First-principles data

Calculations on SnGeSb2SeTe4 (Cm, monoclinic) with PBEsol yield a volume of the conventional unit cell (18 atoms) of 541.7 Å³ and a volume per atom of 30.09 Å³.
With r2SCAN+rVV10, we obtain for VMn2Cs2S4 (Ibam, orthorhombic) a unit cell volume (36 atoms) of 916.6 Å³.
Calculations on MnGe7V8O32 (Fmm2, orthorhombic) with r2SCAN+U yield a volume of the conventional unit cell of 1836 Å³, a number of formula units Z of 4 and a volume per atom of 9.560 Å³.
With r²SCAN, we obtain for NiGe2 (Pnnm, orthorhombic) a unit cell volume (Z = 2) of 92.00 Å³ and a volume per atom of 15.33 Å³.
With vdW-DF-cx, we obtain for Sn2AgCa (P4/nmm, tetragonal) a volume of the conventional unit cell (Z = 2) of 191.7 Å³.
Calculations on Hf2ScN (P63/mmc) with PET-OMat-S (machine-learned potential) yield a unit-cell volume (Z = 2) of 142.3 Å³.
Calculations on CuAuBr6 (R-3, rhombohedral) with r²SCAN yield a unit cell volume (hexagonal axes) of 646.2 Å³ and a number of atoms in the cell of 24.
Calculations on ZrCe3O8 (Pm-3m, cubic) with MACE-MPA-0 (machine-learned potential) yield a unit-cell volume (Z = 1) of 156.1 Å³ and a volume per atom of 13.01 Å³.